Calculated properties

[DFT (PBEsol)] orthorhombic LuInO3 [#62]: unit cell volume = 251.1 Å³, number of atoms in the cell = 20
[DFT-LDA] tetragonal Sr2TiSnO6 [#87]: unit cell volume (Z = 2) = 244.4 Å³
[DFT (r2SCAN)] orthorhombic Ba2Pt3Si5 [#72]: unit cell volume (40 atoms) = 782.4 Å³, volume per atom = 19.56 Å³
[DFT (PBE)] hexagonal NdNi4B [#191]: unit cell volume (12 atoms) = 155.6 Å³
[DFT (r2SCAN)] CaEu2UN4 [I4/mmm]: unit cell volume = 251.7 Å³, number of atoms in the cell = 16
[DFT (r2SCAN)] Cs2Pd3 [R-3m]: unit cell volume (hexagonal axes, Z = 3) = 505.3 Å³, volume per atom = 33.69 Å³
[DFT (PBEsol)] trigonal SnGe3 [#156]: unit cell volume (8 atoms) = 205.5 Å³
[r²SCAN+D4] monoclinic AlCl3 [#12]: unit cell volume = 357.9 Å³, number of atoms in the cell = 16
[DFT-LDA] tetragonal Y5SiSe4 [#87]: unit cell volume (20 atoms) = 452.3 Å³
[DFT (r2SCAN)] cubic Mg6SiCTe2 [#225]: unit cell volume = 847.3 Å³, number of formula units Z = 4
[MACE-MPA-0 (machine-learned potential)] HfCoNiSi2 [I-4m2]: unit cell volume = 135.6 Å³, number of atoms in the cell = 10
[PET-OMat-S (machine-learned potential)] Hf3VAl2C2 [P3m1]: unit cell volume (8 atoms) = 124.4 Å³
[DFT (PBEsol)] tetragonal Fe3Co2Pt [#123]: unit cell volume = 70.63 Å³, number of atoms in the cell = 6, volume per atom = 11.77 Å³
[DFT (r2SCAN)] KMn2Cr2O8 [Cm]: unit cell volume = 274.6 Å³, number of atoms in the cell = 26, volume per atom = 10.56 Å³
[DFT (PBEsol)] Sn5GeSe6 [C2/m]: unit cell volume (Z = 2) = 612.7 Å³
[DFT (r2SCAN)] cubic TaRu2Ti [#225]: unit cell volume (16 atoms) = 242.0 Å³
[rVV10] tetragonal Nb3VSe2 [#99]: unit cell volume = 114.3 Å³, number of formula units Z = 1, volume per atom = 19.06 Å³
[DFT (PBE)] InGaP2 [Pmn21]: unit cell volume = 188.1 Å³, number of formula units Z = 2
[PBE+U] cubic EuCoZn12 [#226]: unit cell volume = 1812 Å³, number of formula units Z = 8, volume per atom = 16.18 Å³
[DFT (r2SCAN)] monoclinic InAl3Se6 [#7]: unit cell volume (20 atoms) = 529.2 Å³
[DFT (PBEsol)] rhombohedral CdHgS2 [#160]: unit cell volume (hexagonal axes, 12 atoms) = 301.9 Å³
[DFT (r2SCAN)] YAsO [Imm2]: unit cell volume (12 atoms) = 221.3 Å³
[DFT (r2SCAN)] cubic Rb2SCl6 [#225]: unit cell volume = 985.5 Å³, number of formula units Z = 4, volume per atom = 27.38 Å³
[DFT (PBE)] hexagonal InPGe [#194] (remark: doubtful: it relaxed to a cell whose proportions differ from the given one's by over 8%): unit cell volume = 139.3 Å³, number of formula units Z = 2, volume per atom = 23.22 Å³
[DFT (r2SCAN)] tetragonal MnAlPb [#107] (remark: doubtful: it relaxed to a cell whose proportions differ from the given one's by over 8%): unit cell volume = 122.5 Å³, number of formula units Z = 2, volume per atom = 20.41 Å³
[DFT (r2SCAN)] MoAl [P63/mmc]: unit cell volume = 61.63 Å³, number of formula units Z = 2, volume per atom = 15.41 Å³
[Vashishta (force field)] orthorhombic tridymite (SiO2) [C2221]: unit cell volume (Z = 8) = 344.9 Å³
[DFT (r2SCAN)] monoclinic Li6Br5Cl [#12]: unit cell volume (24 atoms) = 478.6 Å³, volume per atom = 19.94 Å³
[r²SCAN+rVV10] hexagonal CsCmTe2 [#194]: unit cell volume = 321.0 Å³, number of atoms in the cell = 8
[DFT (r2SCAN)] triclinic MgPtMoO6 [#2]: unit cell volume = 777.6 Å³, number of atoms in the cell = 72, volume per atom = 10.80 Å³
[r²SCAN+rVV10] KCuZrS3 [Cmcm]: unit cell volume (Z = 4) = 506.9 Å³
[r²SCAN+rVV10] orthorhombic Cs2Hg3S4 [#72]: unit cell volume = 1045 Å³, number of atoms in the cell = 36